DFT results

Ba2YUS6 in P21/c was studied in r²SCAN+rVV10 shifted to the HSE06 gap, where its n(589 nm) nearly ⊥ bc equals 2.50, its n(589 nm) at 3° from c equals 2.51 and its refractive index for 589 nm light polarised parallel to the b-axis equals 2.51. Within r²SCAN+U shifted to the HSE06 gap, Mn2Nb3VO12 in Pc is found to have a refractive index n at 589 nm for polarisation normal to (100) of 2.52, a refractive index for 589 nm light polarised parallel to the b-axis of 2.60 and a real part of the refractive index for E ∥ c at 589 nm of 2.73. CsNiPdF5 in Imma was studied in r²SCAN+U and HSE06, where its static dielectric constant equals 8. KMnAlO4 in P2/m was studied in HSE06, where its maximum magnitude of the atomic-sphere moment μ(Mn) equals 2.68 μB. SrBa3S4 in R-3m was studied in LAK, where its V/N equals 32 A^3/atom. NaCu3Zr2O6 in C2/m was studied in HSE06, where its computed E_g equals 3.6 eV. W2Ni21B6 in Fm-3m was studied in r2SCAN, where its orbital-resolved DOS at E_F for W 5d (eV⁻¹ per W atom) equals 0.78, its orbital-resolved DOS at E_F for Ni 3d (eV⁻¹ per Ni atom) equals 0.53 and its orbital-resolved DOS at E_F for B 2p (eV⁻¹ per B atom) equals 0.19. CaZrO3 in R3c was studied in r2SCAN, where its modulus of rigidity equals 78.0 GPa, its E equals 200 GPa, its negative ratio of transverse to axial strain equals 0.29, its ρ equals 4.49 g/cc, its hydrostatic bulk modulus equals 152 GPa and its A_U equals 0.12. Experiment gives CaZrO3 (GdFeO3-type perovskite, Pnma) a bulk modulus of 154 GPa (isothermal, from high-pressure compression). Experiment gives CaZrO3 (Pnma) a Young's modulus of 180 GPa (ceramic). Experiment gives CaZrO3 (perovskite type, Pnma) a density of 4.621 g/cm³ (X-ray cell volume).